Computed values

Y<sub>3</sub>RhGe<sub>2</sub> [Pnma] by PBEsol+DMFT at 600 K with a fixed double counting -> percentage of magnetic-ion-derived states at the poorer edge of the DMFT gap E<sub>g</sub>, reported as 0 if E<sub>g</sub> is zero or set by a wide band 0.00 %, electronic heat capacity coefficient by DMFT 9.84 mJ/(mol K²)
ZrTi<sub>3</sub>CrMn<sub>3</sub>Fe<sub>4</sub> [R3m], double counting: fixed, bands: pbesol, kelvin: 600 by PBEsol+DMFT at 600 K with a fixed double counting -> percentage of magnetic-ion-derived states at the poorer edge of the DMFT gap E<sub>g</sub>, reported as 0 if E<sub>g</sub> is zero or set by a wide band 0.00 %, electronic heat capacity coefficient by DMFT 101 mJ/(mol K²)
ZrFe<sub>2</sub>Co<sub>2</sub>Al<sub>8</sub> [P4/nmm], double counting: fixed, bands: r2scan, kelvin: 600 by r2SCAN+DMFT at 600 K with a fixed double counting -> percentage of magnetic-ion-derived states at the poorer edge of the DMFT gap E<sub>g</sub>, reported as 0 if E<sub>g</sub> is zero or set by a wide band 0.00 %, electronic heat capacity coefficient by DMFT 86 mJ/(mol K²)
GdNiSi<sub>2</sub> [Cmcm] by r2SCAN+DMFT at 600 K with a fixed double counting -> percentage of magnetic-ion-derived states at the poorer edge of the DMFT gap E<sub>g</sub>, reported as 0 if E<sub>g</sub> is zero or set by a wide band 0.00 %, electronic heat capacity coefficient by DMFT 3.80 mJ/(mol K²)
Co2PtCu2 [Cmmm], double counting: fixed, bands: r2scan, kelvin: 600 by r2SCAN+DMFT at 600 K with a fixed double counting -> percentage of magnetic-ion-derived states at the poorer edge of the DMFT gap E<sub>g</sub>, reported as 0 if E<sub>g</sub> is zero or set by a wide band 0.00 %, electronic heat capacity coefficient by DMFT 41.5 mJ/(mol K²)
V<sub>8</sub>Mn<sub>2</sub>Fe [C2/m] by PBEsol+DMFT at 600 K with a fixed double counting -> percentage of magnetic-ion-derived states at the poorer edge of the DMFT gap E<sub>g</sub>, reported as 0 if E<sub>g</sub> is zero or set by a wide band 0.00 %, electronic heat capacity coefficient by DMFT 21.0 mJ/(mol K²)
Ti<sub>3</sub>Al<sub>5</sub> [Pmmm] by r2SCAN+DMFT at 600 K with a fixed double counting -> percentage of magnetic-ion-derived states at the poorer edge of the DMFT gap E<sub>g</sub>, reported as 0 if E<sub>g</sub> is zero or set by a wide band 0.00 %, electronic heat capacity coefficient by DMFT 11.36 mJ/(mol K²)
V<sub>3</sub>Ni<sub>2</sub>Si [Fd-3m], double counting: fixed, bands: pbesol, kelvin: 600 by PBEsol+DMFT at 600 K with a fixed double counting -> percentage of magnetic-ion-derived states at the poorer edge of the DMFT gap E<sub>g</sub>, reported as 0 if E<sub>g</sub> is zero or set by a wide band 0.00 %, electronic heat capacity coefficient by DMFT 45.0 mJ/(mol K²)
V<sub>6</sub>AlGe [Pm-3] by r2SCAN+DMFT at 600 K with a fixed double counting -> percentage of magnetic-ion-derived states at the poorer edge of the DMFT gap E<sub>g</sub>, reported as 0 if E<sub>g</sub> is zero or set by a wide band 0.00 %, electronic heat capacity coefficient by DMFT 53.44 mJ/(mol K²)
TiCo<sub>2</sub>Be [R-3m] by r2SCAN+DMFT at 600 K with a fixed double counting -> percentage of magnetic-ion-derived states at the poorer edge of the DMFT gap E<sub>g</sub>, reported as 0 if E<sub>g</sub> is zero or set by a wide band 0.00 %, electronic heat capacity coefficient by DMFT 10.8 mJ/(mol K²)
Ti<sub>3</sub>CSb [Imma], double counting: fixed, bands: r2scan, kelvin: 600 by r2SCAN+DMFT at 600 K with a fixed double counting -> percentage of magnetic-ion-derived states at the poorer edge of the DMFT gap E<sub>g</sub>, reported as 0 if E<sub>g</sub> is zero or set by a wide band 0.00 %, electronic heat capacity coefficient by DMFT 8.65 mJ/(mol K²)
Nb<sub>4</sub>V<sub>2</sub>Si<sub>5</sub> [Ibam] by r2SCAN+DMFT at 600 K with a fixed double counting -> percentage of magnetic-ion-derived states at the poorer edge of the DMFT gap E<sub>g</sub>, reported as 0 if E<sub>g</sub> is zero or set by a wide band 0.00 %, electronic heat capacity coefficient by DMFT 16.8 mJ/(mol K²)
VCoIr [P2<sub>1</sub>/m], double counting: fixed, bands: pbesol, kelvin: 600 by PBEsol+DMFT at 600 K with a fixed double counting -> percentage of magnetic-ion-derived states at the poorer edge of the DMFT gap E<sub>g</sub>, reported as 0 if E<sub>g</sub> is zero or set by a wide band 0.00 %, electronic heat capacity coefficient by DMFT 15.12 mJ/(mol K²)
NaMnC [P4/nmm], double counting: fixed, bands: pbesol, kelvin: 600 by PBEsol+DMFT at 600 K with a fixed double counting -> percentage of magnetic-ion-derived states at the poorer edge of the DMFT gap E<sub>g</sub>, reported as 0 if E<sub>g</sub> is zero or set by a wide band 0.00 %, electronic heat capacity coefficient by DMFT 29.1 mJ/(mol K²)
HfTi<sub>3</sub> [P6/mmm], double counting: fixed, bands: pbesol, kelvin: 600 by PBEsol+DMFT at 600 K with a fixed double counting -> percentage of magnetic-ion-derived states at the poorer edge of the DMFT gap E<sub>g</sub>, reported as 0 if E<sub>g</sub> is zero or set by a wide band 0.00 %, electronic heat capacity coefficient by DMFT 9.6 mJ/(mol K²)
FeB3 [P21/m], double counting: fixed, bands: pbesol, kelvin: 600 by PBEsol+DMFT at 600 K with a fixed double counting -> percentage of magnetic-ion-derived states at the poorer edge of the DMFT gap E<sub>g</sub>, reported as 0 if E<sub>g</sub> is zero or set by a wide band 0.00 %, electronic heat capacity coefficient by DMFT 5.6 mJ/(mol K²)